According to PET-OMat-S (machine-learned potential), orthorhombic C3Ge3Si2 [Pmm2, No. 25] has a volume of the unit cell of 114.1 Å³, a number of formula units Z of 1 and a volume per atom of 14.27 Å³.
At the HSE12 level, MgRh2In [Fm-3m] shows a unit-cell volume of 245.9 Å³ and a number of atoms in the cell of 16.
According to r2SCAN, tetragonal lithium calcium phosphide (Li2CaP2) [I4/mmm, No. 139] has a unit-cell volume (10 atoms) of 171.4 Å³.
At the PBE level, monoclinic nickel sulfide (NiS3) [P2_1/m, No. 11] shows a unit cell volume (8 atoms) of 199.0 Å³.
At the HSE03 level, triclinic SnHfSiGeO7 [P1, No. 1] shows a unit-cell volume (Z = 1) of 145.6 Å³ and a volume per atom of 13.23 Å³.
At the r2SCAN+rVV10 level, LiCeON [P4/nmm] shows a unit-cell volume of 127.1 Å³, a number of atoms in the cell of 8 and a volume per atom of 15.89 Å³.
According to PBEsol, Pt2Ag7 [P-62m] has a cell volume V of 147.3 Å³ and a number of atoms in the cell of 9.
At the LDA level, tetragonal ScTiZn intermetallic [P4/nmm, No. 129] shows a unit cell volume of 101.5 Å³ and a number of formula units Z of 2.
At the r2SCAN level, tetragonal Co3Al4 intermetallic [I4/mmm, No. 139] (remark: doubtful) shows a volume of the conventional unit cell (14 atoms) of 175.7 Å³.
At the PBEsol level, trigonal cadmium zinc selenide (CdZnSe2) [P3m1, No. 156] shows a unit cell volume of 100.8 Å³ and a number of formula units Z of 1.
According to r2SCAN+U, rhombohedral Ni3Fe2GeO11 [R3m, No. 160] has a conventional cell volume (hexagonal axes) of 558.4 Å³, a number of atoms in the cell of 51 and a volume per atom of 10.95 Å³.
According to PBEsol, Ge has a unit-cell volume of 182.8 Å³ and a number of atoms in the cell of 8.
According to LDA, tetragonal strontium ruthenium silver nitride (Sr2RuAgN) [P4/mmm, No. 123] has a conventional cell volume of 104.3 Å³ and a number of formula units Z of 1.
At the PBE level, gallite (CuGaS2) shows a cell volume of 311.2 Å³ and a number of formula units Z of 4.
According to r2SCAN, La2Cu2O5 [Pbam] has a unit-cell volume (18 atoms) of 223.2 Å³.
At the PBEsol level, In5P3As2 [R3m] shows a volume of the unit cell (hexagonal axes) of 795.1 Å³ and a number of formula units Z of 3.
According to r2SCAN+rVV10, cubic barium calcium silicide (BaCaSi) [F-43m, No. 216] has a unit cell volume of 440.0 Å³, a number of atoms in the cell of 12 and a volume per atom of 36.67 Å³.
According to LDA, TaVCrC [P-3m1] has a unit cell volume of 93.67 Å³ and a number of atoms in the cell of 8.
According to PET-MAD-S 1.6 (machine-learned potential), rhombohedral Hf5SiN8 [R-3m, No. 166] has a unit-cell volume (hexagonal axes, 42 atoms) of 517.2 Å³.
At the r2SCAN+rVV10 level, rhombohedral nickel platinum fluoride (NiPtF2) [R-3m, No. 166] shows a conventional cell volume (hexagonal axes) of 170.0 Å³ and a number of formula units Z of 3.
At the r2SCAN level, orthorhombic tantalum vanadium nickel silicide (Ta4V2Ni3Si3) [Amm2, No. 38] shows a unit cell volume of 323.3 Å³, a number of atoms in the cell of 24 and a volume per atom of 13.47 Å³.
According to r2SCAN, monoclinic zinc uranium oxide (ZnUO4) [P2/c, No. 13] has a conventional cell volume of 145.1 Å³ and a number of atoms in the cell of 12.
According to r2SCAN, tetragonal lithium actinium palladium germanide (LiAcPd2Ge) [I-4m2, No. 119] has a volume of the unit cell (Z = 2) of 201.1 Å³.
According to PET-OMat-S (machine-learned potential), Cs2CdAsH [P21/m] has a unit cell volume of 362.4 Å³ and a number of formula units Z of 2.
At the PBEsol level, tetragonal ordered W0.75Mo0.25 [P4/mmm, No. 123] shows a unit cell volume of 62.41 Å³ and a number of atoms in the cell of 4.
According to r2SCAN+rVV10, hexagonal CsTi18B18O6N6 [P-62m, No. 189] has a unit cell volume of 505.7 Å³ and a number of atoms in the cell of 49.
At the r2SCAN level, rhombohedral Sc2GeTe [R-3m, No. 166] shows a conventional cell volume (hexagonal axes, Z = 3) of 280.7 Å³.
At the PBEsol level, hexagonal molybdenum phosphide (MoP) [P6_3/mmc, No. 194] shows a cell volume (4 atoms) of 56.58 Å³ and a volume per atom of 14.15 Å³.
According to PBEsol, rhombohedral gallium oxide (Ga6O) [R-3m, No. 166] has a unit cell volume (hexagonal axes, 42 atoms) of 857.1 Å³ and a volume per atom of 20.41 Å³.
At the PBEsol level, NiAs-type CrTe shows a unit cell volume of 85.25 Å³ and a number of formula units Z of 2.
At the r2SCAN level, tetragonal CdBe4S4Se [I-4m2, No. 119] shows a cell volume V of 336.9 Å³ and a number of atoms in the cell of 20.
According to r2SCAN, hexagonal GdSH [P-6m2, No. 187] has a volume of the unit cell of 47.04 Å³ and a number of atoms in the cell of 3.